Calculations on Nb5KO13 [Pbcm] with r2SCAN, averaged at 300 K yield a mean hole mass of 3.10 mₑ.

With r2SCAN+D4, averaged at 300 K, we obtain for Zn3Te2I2 [Pmn21] a mean hole mass of 1.15 mₑ.

Calculations on Hf2N2IBr [Pmm2] with a calculation of effective masses (r2SCAN on HSE06+D3's structure, without spin-orbit coupling) yield a mean hole mass of 0.51 mₑ, a density-of-states mass of the electrons of 1.33 mₑ, an electron mass in the lightest direction of 0.30 mₑ, an electrons' distance to the next band at their edge of 1.26 eV, a density-of-states mass of the holes of 1.43 mₑ and a hole mass in the lightest direction of 0.18 mₑ.

Calculations on Ac2MgO4 [Cmce] with PBEsol, averaged at 300 K yield a mean hole mass of 1.75 mₑ.

Calculations on InHfS4Cl [Pmmn] with r2SCAN+rVV10, averaged at 300 K yield a mean hole mass of 1.01 mₑ.

With r2SCAN+rVV10, averaged at 300 K, we obtain for PbBaSe2 [R-3m] a mean hole mass of 0.58 mₑ.

Calculations on CrSeCl [Pmmn] with r2SCAN, averaged at 300 K yield a mean hole mass of 0.56 mₑ.

Calculations on NaCl-type MnTe with r2SCAN+rVV10, averaged at 300 K yield a mean hole mass of 0.28 mₑ. As measured, MnTe (hexagonal, P63/mmc) has a hole mass of 0.3 m_e (single crystal, 6e+18 carriers per cm³, 100 K, p-type, from thermopower and resistivity).